DFT results

TiMo5 (P2/m) was studied in BLYP, where its volume of the conventional unit cell equals 98.09 Å³, its number of atoms in the cell equals 6 and its volume per atom equals 16.35 Å³. Within PBEsol, AlInSrO4 (R3m) is found to have a volume of the conventional unit cell (hexagonal axes, Z = 3) of 280.0 Å³. MoPt2-type Pt2V was studied in MEAM (force field), where its volume of the conventional unit cell equals 86.30 Å³ and its number of atoms in the cell equals 6. Mo3Nb3Ge2 (R32) was studied in r2SCAN, where its volume of the conventional unit cell (hexagonal axes) equals 382.6 Å³ and its number of atoms in the cell equals 24. AgCuGeO3 (Pmm2) was studied in MACE-MPA-0 (machine-learned potential), where its volume of the conventional unit cell (12 atoms) equals 160.9 Å³. Cd8Te3Se5 (Cm) was studied in r2SCAN+rVV10, where its volume of the conventional unit cell (32 atoms) equals 944.5 Å³ and its volume per atom equals 29.52 Å³. Al3GaInP5 (R3m) was studied in GFN1-xTB (tight binding), where its volume of the conventional unit cell (hexagonal axes, 30 atoms) equals 676.9 Å³. Within HSE06, Li5NaTe2F2 (I4/mmm) is found to have a volume of the conventional unit cell (20 atoms) of 314.6 Å³ and a volume per atom of 15.73 Å³. CaYAgTe3 (Cmcm) was studied in r2SCAN, where its volume of the conventional unit cell (Z = 4) equals 717.5 Å³. Within MACE-MPA-0+D3(BJ) (machine-learned potential), MoWS2Te2 (P-6m2) is found to have a volume of the conventional unit cell (6 atoms) of 124.7 Å³. HgAu2SnTe2Se2 (C2) was studied in HSEsol, where its volume of the conventional unit cell equals 467.7 Å³ and its number of formula units Z equals 2. RhAsSe (P21) was studied in r2SCAN+rVV10, where its volume of the conventional unit cell equals 421.4 Å³ and its number of formula units Z equals 8. Al3B2As5 (Imm2) was studied in HSE06, where its volume of the conventional unit cell (Z = 2) equals 377.4 Å³. Within PBEsol, AlHg2AuS4 (I-42m) is found to have a volume of the conventional unit cell (Z = 2) of 366.0 Å³. Within r2SCAN+U, CrLi5F7 (P1) is found to have a volume of the conventional unit cell of 125.2 Å³ and a number of formula units Z of 1. hexagonal zinc(II) selenide was studied in RPBE, where its volume of the conventional unit cell equals 97.75 Å³ and its number of atoms in the cell equals 4. PtNi3 (C2/m) was studied in r2SCAN, where its volume of the conventional unit cell (8 atoms) equals 96.08 Å³ and its volume per atom equals 12.01 Å³. SnRbAs (P3m1) was studied in LDA, where its volume of the conventional unit cell (3 atoms) equals 94.27 Å³ and its volume per atom equals 31.42 Å³. Nb2MgSi2 (P4/mbm) was studied in r2SCAN, where its volume of the conventional unit cell (Z = 2) equals 160.2 Å³. FeY3O6 (R3) was studied in r2SCAN, where its volume of the conventional unit cell (hexagonal axes) equals 398.7 Å³ and its number of atoms in the cell equals 30. Within r2SCAN+U, Sc2Ni2O5 (P21/c) is found to have a volume of the conventional unit cell of 733.0 Å³ and a number of atoms in the cell of 72. Within r2SCAN, ZnK3H5 (I4/mcm) is found to have a volume of the conventional unit cell of 619.6 Å³, a number of formula units Z of 4 and a volume per atom of 17.21 Å³. InNiY (P-62m) was studied in r2SCAN, where its volume of the conventional unit cell equals 180.3 Å³ and its number of atoms in the cell equals 9. Lu2O2S (lutetium oxysulfide) (P63/mmc) was studied in r2SCAN, where its volume of the conventional unit cell equals 155.2 Å³ and its number of formula units Z equals 2. FeUSe3 (Cmcm) was studied in PBEsol, where its volume of the conventional unit cell (Z = 4) equals 372.0 Å³ and its volume per atom equals 18.60 Å³. Within PBE, MgCdO2 (P4/mmm) is found to have a volume of the conventional unit cell (4 atoms) of 49.05 Å³ and a volume per atom of 12.26 Å³. Within GAM, CdAg2GeTe4 (I-4) is found to have a volume of the conventional unit cell (16 atoms) of 572.1 Å³. Within PBEsol, HfTaNbN3 (P3m1) is found to have a volume of the conventional unit cell (6 atoms) of 64.56 Å³. Within HSE06, ZnHgS2 (Pna21) is found to have a volume of the conventional unit cell (16 atoms) of 363.6 Å³ and a volume per atom of 22.73 Å³. Within LDA, Ni3Pd3Ge2As (P-62m) is found to have a volume of the conventional unit cell (9 atoms) of 115.6 Å³ and a volume per atom of 12.84 Å³. A15 PtTi3 was studied in SCAN+rVV10, where its volume of the conventional unit cell (Z = 2) equals 124.1 Å³. Within GFN1-xTB (tight binding), Si2C3 (R-3m) is found to have a volume of the conventional unit cell (hexagonal axes) of 310.4 Å³ and a number of atoms in the cell of 30.